Computed values

Q: What does PBE+D3(BJ) give for 1T-SnS₂?
A: The calculated smallest direct gap is 1.674 eV.
Experiment gives it a smallest direct gap of 2.88 eV (CdI2 type (C6), direct transition, optical absorption).

Q: What does MACE-MPA-0 (machine-learned potential) give for Fe₃Co₄Pt₅ in Pmmm, No. 47?
A: The shear modulus (Hill average) is 97.96 GPa, the Young's modulus (Hill average) is 255.0 GPa, the Poisson's ratio (Hill average) is 0.301, the longitudinal speed of sound in a polycrystal is 4.928 km/s, the transverse speed of sound in a polycrystal is 2.627 km/s and the elastic Debye temperature is 367.5 K.

Q: What does r²SCAN give for TcAlGe in P4/nmm?
A: The volume is 14.3 Å³/atom.

Task: estimate the r²SCAN result for Cr₂Ti₂CN₃ in P4/mmm, No. 123.
Answer: density 5.66 g/cm³, cohesive energy 5.95 eV/atom and states at Fermi level 0.22 per eV per atom

Task: estimate the r2SCAN+rVV10 result for RbScO₂ in P6₃/mmc, No. 194.
Answer: density 4.67 g/cm³ and cohesive energy 5.69 eV/atom

Task: estimate the r²SCAN result for YCo₂C₂ in P6₃/mmc, No. 194.
Answer: formation energy -0.11 eV/atom

Q: What does GGA-PBEsol give for V2WCN2 in P3m1?
A: The formation energy is -0.89 eV/atom.

Task: estimate the r²SCAN result for NaCrO₂ in Fd-3m, No. 227.
Answer: volume 9.9 Å³/atom

Task: estimate the r2SCAN+rVV10 result for a two-dimensional crystal of GeCrTe₃ in R-3, No. 148 (layer count 2).
Answer: electron effective mass 0.32 m_e

Q: What does HSE give for WSeBr in F-43m, No. 216?
A: The calculated band gap is 1.83 eV.

Q: What does HSE give for Rb2Te2S in Cc?
A: The calculated band gap is 1.36 eV.

Q: What does PBEsol, with HSE06's band energies give for Rb₂ScInO₄ in Pmma, No. 51?
A: The momentum relaxation time of electrons is 21 fs, the electron mobility from full matrix elements, along the best axis is 120 cm²/(V s), the electrons' density-of-states mass on HSE06's bands is 0.35 mₑ, the size of the Seebeck coefficient with 10¹⁸ electrons per cm³, by that model is 310 μV/K and the weighted electron mobility, the mobility times the density-of-states mass to the power 3/2 is 22 cm²/(V s).

Task: estimate the HSE result for HgReCl₆ in R3, No. 146.
Answer: calculated least direct gap 2.59 eV and density 4.04 g/cm³

Task: estimate the r²SCAN result for BaAg2Hg2S4 in P4/nbm.
Answer: density 5.74 g/cm³, energy above competing phases 12 meV/atom and cohesive energy 2.98 eV/atom

Task: estimate the r²SCAN result for Hf₃Si₃N₈ in R3, No. 146.
Answer: electron effective mass 0.91 m_e

Task: estimate the rev-vdW-DF2 result for CdInO2Cl in P-3m1.
Answer: formation energy -1.35 eV/atom